compound & space group & system & theory & remark & result \\
\hline
orthorhombic Fe$_3$Ni$_4$Zn & Pmmm, no. 47 & - & r²SCAN & - & reflectance (450 nm) 59 %; reflectance (550 nm) 60 %; reflectance (633 nm) 61 %; reflectance (650 nm) 61 % \\
C17H13CuN3O6 & C2 & - & r2SCAN+rVV10 shifted to the HSE06 gap & - & onset of direct absorption at 1 per μm 3.90 eV; computed onset above band gap 0.39 eV; onset of direct absorption at 10 per μm 5.17 eV; direct absorption at 589 nm 0.00 per μm; efficiency of an ideal solar cell 0.5 μm thick by direct absorption 0.2 % \\
C49 zirconium disilicide (010) grown on cubic MgAu(100), coincidence cell 2 & - & - & r2SCAN+rVV10 & - & work of separation 2.81 J/m²; shortest distance across 2.59 Å \\
cubic LiTiPdGa & F-43m, no. 216 & - & TPSS & - & hole mass (harmonic mean over directions) 1.026 m_e \\
cubic SrSnF$_6$ & Fm-3m, no. 225 & Ga substitutional on Sn, 1 out of 4 & WC & - & net spin moment of the cell 1 μB; largest spin moment on one atom 0.161 μB \\
KAuBr2 & P63/mmc & - & PET-MAD-S 1.6 (machine-learned potential) & - & volume 43.2 Å³/atom \\
amorphous Si72Y28 oxynitride with 23% N & - & - & r2SCAN+rVV10 & a learned potential made the glass; this method failed its lab check; its conductivities tend to be low & Allen-Feldman thermal conductivity (100 K) 0.392 W/(m K); Allen-Feldman thermal conductivity (150 K) 0.548 W/(m K); Allen-Feldman thermal conductivity (200 K) 0.659 W/(m K); Allen-Feldman thermal conductivity (250 K) 0.740 W/(m K); Allen-Feldman thermal conductivity (400 K) 0.885 W/(m K); Allen-Feldman thermal conductivity (500 K) 0.937 W/(m K) \\
orthorhombic La$_3$IrAu & Cmcm, no. 63 & - & r²SCAN & - & reflectance (450 nm) 32 %; reflectance (550 nm) 54 %; reflectance (633 nm) 62 %; reflectance (650 nm) 63 % \\
triclinic KMo$_2$(P$_2$O$_7$)$_2$ & P-1, no. 2 & - & r2SCAN+U & - & distance to the next valence band of its spin 0.27 eV \\
BaSr & Cmmm & - & WC & - & lowest optical phonon at the zone centre (negative if imaginary) 51.53 cm⁻¹ \\
Mg4Se3S & Pmn21 & N on Se's site, site 4b at 0.25 0.33 0.12 & HSE06 & - & transition level above valence band (0/-1) 0.92 eV; transition level below conduction band (0/-1) 2.94 eV \\
triclinic InAsO$_4$·H$_2$O & P-1, no. 2 & - & r²SCAN & - & electron Frohlich coupling 1.91; electron polaron binding 117 meV; electron polaron mass 0.55 m_e; hole Frohlich coupling 6.35; mean longitudinal polar phonon 59 meV \\